Calculated properties

Zr3UN4 (P2/c)
functional: DFT (r2SCAN)
ρλ along the worst axis: 22.3 ×10⁻¹⁶ Ω m²

NiPtP (P21/m)
functional: DFT (r2SCAN)
ρλ along the worst axis: 13.6 ×10⁻¹⁶ Ω m²

Al3Ir2Hf (Pmc21)
functional: DFT (r2SCAN)
ρλ along the worst axis: 30.5 ×10⁻¹⁶ Ω m²

Al2La3 (Immm)
functional: DFT (r2SCAN)
ρλ along the worst axis: 28.8 ×10⁻¹⁶ Ω m²

RhBa (Pnma)
functional: DFT (r2SCAN)
ρλ along the worst axis: 295 ×10⁻¹⁶ Ω m²

BiZr5P2 (I4/mcm)
functional: DFT (r2SCAN)
ρλ along the worst axis: 33.9 ×10⁻¹⁶ Ω m²

AlZnTa2 (Amm2)
functional: DFT (r2SCAN)
ρλ along the worst axis: 42.3 ×10⁻¹⁶ Ω m²

Sn2SrSb (P4/mmm)
functional: r2SCAN+rVV10
ρλ along the worst axis: 14.3 ×10⁻¹⁶ Ω m²

Au2PtSc (P4mm)
functional: DFT (r2SCAN)
ρλ along the worst axis: 21.0 ×10⁻¹⁶ Ω m²

Sc6CO3N2 (C2/m)
functional: DFT (r2SCAN)
ρλ along the worst axis: 16.4 ×10⁻¹⁶ Ω m²

Au2CuTi (Pmmm)
functional: DFT (r2SCAN)
ρλ along the worst axis: 22.0 ×10⁻¹⁶ Ω m²

PdSrSb (P-6m2)
functional: r2SCAN+rVV10
ρλ along the worst axis: 25.6 ×10⁻¹⁶ Ω m²

PtNi3CaB (P6/mmm)
functional: DFT (r2SCAN)
ρλ along the worst axis: 22.7 ×10⁻¹⁶ Ω m²

Ti5Sb3 (Pnma)
functional: DFT (r2SCAN)
ρλ along the worst axis: 58.8 ×10⁻¹⁶ Ω m²

antimony arsenide (C2/m)
functional: r2SCAN+rVV10
ρλ along the worst axis: 287 ×10⁻¹⁶ Ω m²

CoTa2As (Amm2)
functional: DFT (r2SCAN)
ρλ along the worst axis: 28.9 ×10⁻¹⁶ Ω m²

CaHf2Pt2 (I4/mmm)
functional: DFT (r2SCAN)
ρλ along the worst axis: 33.9 ×10⁻¹⁶ Ω m²

AgCu3 (C2/m)
functional: DFT (r2SCAN)
ρλ along the worst axis: 8.45 ×10⁻¹⁶ Ω m²

Pt3Rh (I4/mmm)
functional: DFT (r2SCAN)
ρλ along the worst axis: 5.78 ×10⁻¹⁶ Ω m²
current spin polarization: 3 %

La2CF (R3m)
functional: DFT (r2SCAN)
ρλ along the worst axis: 96.6 ×10⁻¹⁶ Ω m²

Ba2AuTe2F2 (P-4m2)
functional: r2SCAN+rVV10
ρλ along the worst axis: 829 ×10⁻¹⁶ Ω m²

Cu2TlS2 (I4/mmm)
functional: DFT (r2SCAN)
ρλ along the worst axis: 53.7 ×10⁻¹⁶ Ω m²

Sn2CuBa (Cmmm)
functional: DFT (r2SCAN)
ρλ along the worst axis: 39.2 ×10⁻¹⁶ Ω m²

YbCmS3 (Cmcm)
functional: DFT (r2SCAN)
ρλ along the worst axis: 262 ×10⁻¹⁶ Ω m²
current spin polarization: -10 %